According to r²SCAN+rVV10, a film of potassium fluoride (100) on Rb₂HgO₂(110), lattice match 2 has a work of separation per unit area of 0.274 J/m2, a minimum distance across the interface d_min of 2.88 Å and an interface dipole (ID) of -0.0959 eV. According to r2SCAN meta-GGA, Y₃LiCu₂ in P4/mmm (same cell size and shape as Y₃PdCu₂) has a ρλ product along [001] of 17.18 10⁻¹⁶ Ω m². At the HSE06 hybrid DFT level, MoPt₂Au in P4/mmm shows a min. optical phonon freq. at Γ (imag. as negative) of 66.87 cm-1. According to r²SCAN+rVV10, UCl2F2 in C2/m has an effective mass of holes in the b direction of 12 m0 and a hole effective mass along [100] of 19 m0. According to r2SCAN meta-GGA, Sr₂Ta₂O₅N in P4/mmm has an interband contribution to ε2 at 3 eV of 0.70 and an interband contribution to ε2 at 5 eV of 3.6. According to r2SCAN meta-GGA, the Mössbauer signal from 121Sb nuclei in Ni₆GeSb in P4/mmm has a Sb isomer shift relative to InSb of 2.88 mm/s, a quadrupole coupling eQV_zz at the Sb site of -1.37 mm/s, an EFG tensor eigenvalue Vzz for Sb of 3.13 ×10²¹ V/m² and an electric field gradient asymmetry η at the antimony nucleus of 0.00. At the r2SCAN meta-GGA level, TiMo2Cr in F-43m shows an interband contribution to ε2 at 0.5 eV of 87, an interband contribution to ε2 at 0.75 eV of 57, an interband contribution to ε2 at 1 eV of 47, an interband contribution to ε2 at 1.25 eV of 37, an interband contribution to ε2 at 1.5 eV of 33 and an interband contribution to ε2 at 2 eV of 31. At the r2SCAN meta-GGA level, PbTh(PO₄)₂ in P1̄ shows an energy separation between the two highest valence bands of 0.05 eV. According to r²SCAN+rVV10, lead sulphide in C2/m has a net magnetic moment μ of 0.00 Bohr magnetons per atom. At the r2SCAN meta-GGA level, barium divanadate in C2/m shows a me* (12° from [001]) of 2.1 m0, an electron effective mass at 12° from the normal to the bc plane of 3.7 m0 and an electron effective mass along the b axis of 14 m0. At the PBEsol+DMFT at 600 K with a fixed double counting level, Gd₂CoOs₃Ge₄ in P4̄m2 shows a magnetic-ion contribution to the states at the poorer edge of the DMFT gap (0 if there is no gap or a wide band sets it) of 0.00 %. At the r2SCAN meta-GGA level, NbVNi2 in P4/mmm shows an enthalpy of formation of -0.12 eV/atom. According to optB88-vdW, Vac_Nb× (site 3 of 3) in Nb₃V₂CN₄ in P3m1 (40 atoms per supercell, pure elements as reference) (remark: doubtful: it includes the strain energy of another functional's geometry) has a formation energy of 3.49 eV. According to r2SCAN meta-GGA, ZrTi3Cu2 in P4mm has a density of electronic states at εF of 0.49 per eV per atom. According to r²SCAN+rVV10, SbB₃O₆ in C2 has an enthalpy of formation of -2.32 eV/atom. At the r2SCAN meta-GGA level, Ta₆AlSi in Pm3̄ shows a mean Bader basin volume V_Bader of Ta of 17.4 Å3, a mean Bader basin volume V_Bader of Al of 12.9 Å3 and a mean Bader basin volume V_Bader of Si of 18.4 Å3. At the r²SCAN with HSE06 band edges level, N on O's site in Li3NbO4 in P2/c (site 4g at 0.27 0.39 0.5) (remark: further charges may be stable) shows a trap level Et − Ev (2+/3+) of 1.52 eV, a trap depth Ec − Et (2+/3+) of 3.96 eV, a trap depth Ec − Et (0/2+) of 3.84 eV, a trap level Et − Ev (−/0) of 1.88 eV and a trap depth Ec − Et (−/0) of 3.60 eV. According to r2SCAN meta-GGA, SrScAg2 in P4/mmm has a R at λ = 450 nm of 44 %, a R at λ = 550 nm of 49 %, a R at λ = 633 nm of 43 % and a R at λ = 650 nm of 44 %. According to r2SCAN meta-GGA, Ti₂OsPtSb₂ in I4̄2d has an effective mass of electrons of 0.81 m0. At the DFT-LDA level, Sb₄TeSe₃Cl₄ in P3m1 shows a hole effective mass (harmonic mean over directions) of 0.704 m0. According to r²SCAN with HSE06 band edges, Pr on Ca's site in Ca3Al3NbSi2O14 in P321 (in the growth that favours it most) (remark: further charges may be stable) has an E_form (EF at midgap) of -1.05 eV. According to r²SCAN+rVV10, C₁₀H₂₂N₄S₂ in P2₁/c has an electron effective mass along the b axis of 1.3 m0, a me* (18° from [001]) of 1.7 m0 and an electron effective mass at 18° from the normal to the bc plane of 2.6 m0. At the r2SCAN meta-GGA level, NbNi3Si2 in C2/m shows a mean net atomic charge of Nb from Bader analysis of 1.30 e, a mean net atomic charge of Ni from Bader analysis of -0.57 e and a mean net atomic charge of Si from Bader analysis of 0.21 e. At the HSE06 with r²SCAN's spin-orbit shift level, an yttrium oxybromide/CdPSe₃ heterobilayer shows a computed Eg(bottom layer) of 2.37 eV and a computed Eg(top layer) of 5.89 eV.